Computed values

crystal & space group & case & functional & isomeric shift of Sn referred to CaSnO$_{3}$ or SnO$_{2}$ [mm/s] & Sn Mössbauer ΔE$_{Q}$ [mm/s] & electric field gradient V$_{zz}$ at Sn [×10²¹ V/m²] & asymmetry parameter of the electric field gradient at Sn \\
\hline
Na$_{2}$Mn$_{2}$SnS$_{6}$ & C2/m & Mössbauer signal from 119Sn nuclei & r2SCAN & 1.14 & -0.87 & 10.4 & 0.20 \\
Ba2CaSn2Sb4 & C2/m & 119Sn Mössbauer spectrum & r2SCAN+rVV10 & 2.73 & -0.90 & 9.57 & 0.93 \\